Al$_{4}$Ir$_{3}$Rh (I4/mmm) by DFT (r2SCAN) → distance to the convex hull 2 meV per atom, atomization energy per atom 6.22 eV per atom, Fermi-level density of states 0.27 per eV per atom, band value of the electronic specific heat coefficient 5.12 mJ/(mol K²), calculated density 12.23 g cm⁻³, spin-orbit-corrected formation energy per atom -1.049 eV per atom
GaAg (P-6m2) by DFT (r2SCAN) → distance to the convex hull 50 meV per atom, atomization energy per atom 2.81 eV per atom, Fermi-level density of states 0.25 per eV per atom, band value of the electronic specific heat coefficient 1.18 mJ/(mol K²), calculated density 8.69 g cm⁻³
InZn$_{5}$Mg$_{6}$ (P2/m) by DFT (r2SCAN) → distance to the convex hull 79 meV per atom, atomization energy per atom 1.73 eV per atom, Fermi-level density of states 0.32 per eV per atom, band value of the electronic specific heat coefficient 9.0 mJ/(mol K²), calculated density 4.44 g cm⁻³
TaAl$_{3}$Ca$_{3}$Si$_{2}$O$_{14}$ (P321) by DFT (r2SCAN) → constant-volume heat capacity at 50 K 53 J/(mol K), constant-volume heat capacity at 100 K 154 J/(mol K), constant-volume heat capacity at 200 K 301 J/(mol K), constant-volume heat capacity at 298 K 393 J/(mol K), constant-volume heat capacity at 600 K 511 J/(mol K), constant-volume heat capacity at 1000 K 547 J/(mol K)
AlScN$_{2}$ (Pmmm) by DFT (r2SCAN) → lowest optical phonon frequency at Γ (imaginary shown as negative) 102.0 cm⁻¹, average linear CTE at 300 K 9.396 10⁻⁶/K, Grüneisen parameter at 300 K 2.230, constant-pressure heat capacity (Cp) at 300 K 72.64 J/(mol K), S(298.15 K) 56.56 J/(mol K)
Sn$_{3}$In$_{4}$Mg (Immm) by DFT (r2SCAN) → distance to the convex hull 122 meV per atom, atomization energy per atom 2.56 eV per atom, Fermi-level density of states 0.41 per eV per atom, band value of the electronic specific heat coefficient 7.68 mJ/(mol K²), calculated density 6.60 g cm⁻³, spin-orbit-corrected formation energy per atom 0.073 eV per atom
ScCr4C4 (I4/m), on the lattice of YCr4C4 by PBEsol+DMFT → electronic specific heat coefficient C$_{el}$/T 25.398 mJ/(mol K²)
MnAl3 (P42/mnm), double counting: fixed, bands: r2scan, kelvin: 600 by r2SCAN+DMFT at 600 K with a fixed double counting → share of the density of states projected onto magnetic ions at the poorer gap edge in dynamical mean-field theory (0 if there is no gap or a wide band sets it) 0.00 %, electronic heat capacity coefficient by DMFT 15.64 mJ/(mol K²)